r2SCAN+rVV10 predicts that Hf2Se (P63/mmc, #194) has a total solar absorptance of a smooth, flat surface of 55 %, a −ε1/ε2 at 633 nm of 0.00, a reflectivity at 633 nm of 45 % and a light transmittance τv for a 10-nm-thick layer of 24 %.

HSE gives the (11-20) face of In3P2Sb (P3m1, #156) (6.6 Å thick layer) a computed direct band gap of 1.230 eV.